SnIn4La5 [P4/mmm, #123]; r²SCAN; unscreened intraband plasma energy: 2.96 eV; lowest bulk plasmon energy: 11.85 eV; negative of the ratio of the real to the imaginary part of the permittivity at 633 nm: 0.14; solar energy absorption of an opaque layer: 40 %; luminous transmittance of a 10 nm thick film: 21 %; width of the energy range where the principal components of Re ε differ in sign: 0.00 eV
orthorhombic SiP2 [Pbam], As on P's site, site 4h at 0.11 0.61 0.5, in the growth that favours it most; r2SCAN+rVV10 with HSE06 band edges (remark: Its formation energy is below zero at every Fermi level, so either the crystal takes up this defect in bulk, or a competing phase that would limit it isn't listed); E_form (E_F at midgap): -0.13 eV
VTaO4 [P2/c, #13]; r2SCAN+U; linear pressure coefficient of E_g: -8.4 meV/GPa; calculated volumetric deformation potential of the energy gap: 1.83 eV; d ln M/d ln V: 0.28; B: 219 GPa
Ni2Co3O8 [P-1]; r2SCAN+U; bulk modulus: 169 GPa
Al6Co [Cmcm, #63]; r²SCAN; real part ε_1 of the complex permittivity for 633 nm light: -14; imaginary relative permittivity (2nk) at 633 nm: 38
Mn6VZr4Si [P-3m1, #164], double counting: fixed, bands: r2scan, kelvin: 600; r2SCAN+DMFT at 600 K with a fixed double counting, paramagnetic; DMFT spectral gap in the paramagnetic state: 0.0 eV; largest long-time local moment (z component, paramagnetic DMFT): 1.09 Bohr magnetons; maximum instantaneous local moment along a single axis (DMFT): 2.37 Bohr magnetons
Au5Si [P1, #1]; r²SCAN; real part ε_1 of the complex permittivity for 633 nm light: -9.3; imaginary relative permittivity (2nk) at 633 nm: 25
CaCu5-type Pt5Sr; r²SCAN; DOS at E_F: 0.50 per eV per atom
VRbCsS3 [C2/m, #12], 300 K; r2SCAN+rVV10; median free path of the heat carriers: 17 nm; thermal-conductivity-weighted median phonon group velocity: 1.9 km/s; median lifetime of heat-carrying phonons: 8.2 ps
C12H33F12N6NaO12Si2 [P-1, #2]; r2SCAN+rVV10 shifted to the HSE06 gap; RI at 589 nm (vibration direction 42° from a): 1.49; refractive index (589 nm, 36° from c): 1.55; principal refractive index at 589 nm (37° from b): 1.56
K3As [P63/mmc], (10-10) surface, ending in half a plane of K over K2As; r2SCAN+rVV10; direction-averaged surface stress (tensile positive): 0.6 N/m
Ti2S3 (dititanium trisulfide) [R-3, #148]; r²SCAN; ε_2^inter(0.5 eV): 29; ε_2^inter(0.75 eV): 24; ε_2^inter(1 eV): 25; ε_2^inter(1.25 eV): 15; ε_2^inter(1.5 eV): 9.3; ε_2^inter(2 eV): 6.3
RhBiSe [P213, #198]; HSE; calculated lowest direct bandgap: 1.02 eV; calculated E_gap with SO coupling: 0.55 eV; calculated spin-orbit-corrected direct band-gap energy: 0.93 eV
La6Ge2SbSe3 [C2/m, #12]; r2SCAN+rVV10; N(E_F) including spin-orbit coupling: 0.22 per eV per atom
Sr3ScHf2O9 [P-3m1]; r²SCAN; enthalpy of formation: -3.4 eV per atom
ordered Sr0.5Ca0.5O [R-3m, #166], holes in the valence band; r2SCAN+SOC; maximum S²σ/τ at 300 K: 25 ×10¹⁰ W/(m K² s); maximum S²σ/τ at 600 K: 76 ×10¹⁰ W/(m K² s); maximum S²σ/τ at 900 K: 110 ×10¹⁰ W/(m K² s)
Mo3TiSe2Te6 [P3m1, #156], -1% axial strain in the [1-100] direction; rVV10; lowest optical phonon frequency at Γ (imaginary shown as negative): 13.35 cm⁻¹
Pt4Pd3Ir [I4/mmm, #139]; r²SCAN; Drude plasma frequency: 5.61 eV; square root of the mean-square Fermi velocity: 3.44 ×10⁵ m/s; ρ_0 × λ: 6.43 ×10⁻¹⁶ Ω m²; min. plasma freq.: 5.16 eV; maximum Drude plasma frequency: 5.81 eV; product of bulk resistivity and mean free path (ρ_0λ) along the optimal axis: 6.11 ×10⁻¹⁶ Ω m²
hexagonal-diamond Ge [P63/mmc]; PET-OMAD-S (machine-learned potential); polycrystalline shear modulus in the Voigt-Reuss-Hill approximation: 41.76 GPa; Hill-averaged Young's modulus: 101.8 GPa; Voigt-Reuss-Hill Poisson ratio ν_VRH: 0.219; longitudinal wave speed c_L in a polycrystal: 4.681 km/s; speed of sound (shear waves, polycrystal): 2.808 km/s; Debye temperature from elastic constants: 326.3 K [experiment: Ge (3-layer polytype, Fd-3m): Debye temperature = 360 K (calorimetric, fitted where Cm = half of 3R); Ge (Fd-3m): shear modulus = 55 GPa (polycrystal, 298 K), Young's modulus = 131.7 GPa (298 K), Poisson's ratio = 0.28, longitudinal speed of sound = 5400 m/s, transverse speed of sound = 3.1 km/s (293 K)]
KCmCl4 [P-1, #2]; r2SCAN+rVV10; electron DOS effective mass: 30 m0; conduction band effective density of states N_c at 300 K: 4.1e+21 cm^-3; energy offset of the next same-spin conduction band: 0.04 eV; m_h: 7.4 m0; hole density-of-states effective mass: 9.3 m0; valence-band effective DOS at 300 K: 7.1e+20 cm^-3
Rb2NaMnF6 [I4/mmm]; r2SCAN+SOC; Mn orbital moment for magnetization along the c axis: -0.027 Bohr magnetons
CoPdNi4 [P3m1], (11-20) surface, 6.3 Å film; r²SCAN; D(E) averaged from about 0.2 eV below to about 0.2 eV above E_F: 1.078 states/eV per atom; spin polarization near E_F: -69.99 %; largest single-site spin moment (m_max): 2.081 Bohr magnetons
Mo2TaO8 [Cm, #8]; r2SCAN+U; cell volume per atom: 16 A^3/atom
Sc3Hg4Cd [R-3m]; r²SCAN; width of the energy range where the principal components of Re ε differ in sign: 0.00 eV; average interband dielectric loss factor ε″ over the 800–2500 nm band: 40
BaMo4O16P2 [I-42m, #121], native O interstitial (O(i)), under the most favorable growth conditions for the defect; r2SCAN with HSE06 band edges (remark: further charges may be stable); defect formation energy of the 0 charge state for E_F at the valence band edge: 2.11 eV; defect formation energy of the -1 charge state for E_F at the valence band edge: 3.94 eV; defect formation energy of the -2 charge state for E_F at the valence band edge: 6.87 eV
ordered Hg0.5Cd0.5S [Pna21, #33]; HSE06+SOC; thermopower S (undoped, a direction, 900 K): -536 μV K⁻¹; thermoelectric power of the undoped crystal parallel to the b axis at 900 K: -542 μV K⁻¹; intrinsic Seebeck coefficient along the c axis at 900 K: -567 μV K⁻¹
BiSn2Ag [P21/m, #11], Sb substituting for Sn (Sb(Sn)), 1 in every 12 substituted; GGA-PBEsol; lattice parameter a: 4.218 Å; b-axis length: 8.541 Å; lattice parameter c: 5.950 Å; ⟨d⟩ from the doped site to its 12 NNs: 3.353 Å; relative change in volume per atom: 0.054 %
CuScGe [Pnma, #62]; r²SCAN; EFG V_zz (Sc): -1.06 ×10²¹ V/m²; η of the EFG at Sc: 0.74; magnitude of the Sc quadrupole coupling constant: 5.66 MHz; highest nuclear quadrupole resonance frequency of scandium: 1.14 MHz; EFG V_zz (Cu): -1.18 ×10²¹ V/m²; η of the EFG at Cu: 0.48
TiPt [P4/mmm, #123]; PBEsol+DMFT; maximum long-time d-shell magnetic moment in the paramagnetic phase: 0.257 Bohr magnetons; maximum instantaneous local moment of a d shell: 1.627 Bohr magnetons; quasiparticle mass enhancement: 1.267
Ir4FeCa2Ge3 [P-4m2, #115], neutral native Ge interstitial (Ge(i)), calculated in a cell of 30 atoms; PBEsol+DMFT (remark: not the ground state); maximum long-time d-shell magnetic moment in the paramagnetic phase: 2.430 Bohr magnetons; maximum instantaneous local moment of a d shell: 2.686 Bohr magnetons
CoTa2B2 [Immm, #71]; r²SCAN; magnetization M: 0.0 μB/atom
ZnMg13Se14 [P3m1, #156]; HSE; calculated band gap: 1.0 eV